Na3Li8CuAl12O24 in P-3m1 / HSE06 / volume of the unit cell 404.6 Å³ / number of formula units Z 1 / volume per atom 8.430 Å³
Ni2AlSiGe2 in P1, no. 1 / PBEsol / cell volume V 165.0 Å³ / number of atoms in the cell 12 / volume per atom 13.75 Å³
Al3BP3As in Pmm2, no. 25 / PET-OMat-S+D3(BJ) (machine-learned potential) / unit cell volume 146.4 Å³ / number of formula units Z 1
PtIrCu2Al2 in Fmm2, no. 42 / LDA / volume of the conventional unit cell (Z = 4) 330.6 Å³
Fe2Co3Au3 in P-4m2, no. 115 / EAM (force field) / cell volume V 107.2 Å³ / number of atoms in the cell 8
CaLa2FeO6 in C2/m, no. 12 / r²SCAN+U / unit cell volume 267.6 Å³ / number of formula units Z 2
MgZn5S4Te2 in R3, no. 146 / PET-OMat-S (machine-learned potential) / unit cell volume (hexagonal axes, 36 atoms) 852.1 Å³ / volume per atom 23.67 Å³
AgAuSn in F-43m, no. 216 / WC / volume of the conventional unit cell 263.2 Å³ / number of formula units Z 4
Ca4Co3BC4 in C2/m, no. 12 / PBE / volume of the conventional unit cell 387.1 Å³ / number of formula units Z 2 / volume per atom 16.13 Å³
TaNbIr6 in Fm-3m, no. 225 / SCAN / cell volume 459.2 Å³ / number of formula units Z 4
Na5BrCl4 in R-3m, no. 166 / r2SCAN / unit cell volume (hexagonal axes) 685.5 Å³ / number of formula units Z 3
HfGe2SiO8 in Pmmm, no. 47 / PBE / unit-cell volume (Z = 1) 121.7 Å³ / volume per atom 10.14 Å³
YbTe in F-43m, no. 216 / PBE / conventional cell volume (Z = 4) 355.5 Å³ / volume per atom 44.44 Å³
SnSi3 in R3m, no. 160 / GFN1-xTB (tight binding) / volume of the conventional unit cell (hexagonal axes) 289.5 Å³ / number of atoms in the cell 12
CsBiHg2S4 in I222, no. 23 / r²SCAN+rVV10 / unit cell volume 496.6 Å³ / number of formula units Z 2
chalcopyrite MgSiP2 / r²SCAN+SOC / conventional cell volume 333.7 Å³ / number of formula units Z 4